Calculations on PtSnBi3 [C2/m] with r2SCAN+rVV10 yield an average Bader volume per Pt atom of 24.4 Å^3, an average Bader volume per Sn atom of 26.3 Å^3 and an average Bader volume per Bi atom of 30.8 Å^3.
Calculations on orthorhombic CuAlTeS [I212121] with r2SCAN shifted to the HSE06 gap yield a refractive index along the a axis at 589 nm of 2.85, a refractive index along the b axis at 589 nm of 2.85 and a refractive index n in the crystallographic c direction at λ = 589 nm of 2.95.
With HSE06, we obtain for rhombohedral MgIn2O4 [R3m] a calculated energy gap of 2.54 eV.
With r²SCAN, we obtain for orthorhombic YPtGe [Pnma] a mean atomic volume of 19.4 Å³ per atom.
Calculations on holes in monoclinic BaVO2(PO4) [P21/c] with r2SCAN with spin–orbit coupling yield a maximum S²σ/τ at room temperature of 4.6 ×10¹⁰ W/(m K² s), a maximum S²σ/τ at 600 K of 5.8 ×10¹⁰ W/(m K² s) and a maximum S²σ/τ at 900 K of 6.4 ×10¹⁰ W/(m K² s).
With r2SCAN+rVV10, we obtain for monoclinic KAgZrTeSe2 [P21/m] a volume-specific absorption cross-section σ_abs/V of a small sphere in H₂O (400–700 nm) of 9.2 μm²/μm³ and a volume-specific absorption cross-section σ_abs/V of a small sphere in H₂O (700–1350 nm) of 1.1 μm²/μm³.
With r2SCAN+rVV10, we obtain for hexagonal K6MnTe4 [P63mc] an average Bader volume per K atom of 24.0 Å^3, an average Bader volume per Mn atom of 16.9 Å^3 and an average Bader volume per Te atom of 61.2 Å^3.
With r²SCAN, we obtain for trigonal SrAl2Ge2O8 [P-3] (for T = 300 K) a κL of 4.7 W m-1 K-1, a κ_lat without phonon-isotope scattering of 4.8 W m-1 K-1, a lattice thermal conductivity at a grain size of 100 nm of 3.5 W m-1 K-1, a thermal diffusivity of the lattice of 2.4 mm²/s, a CV/V of 1.99 MJ/(m³ K) and a specific-heat-weighted anharmonic phonon linewidth in percent of frequency of 1.8.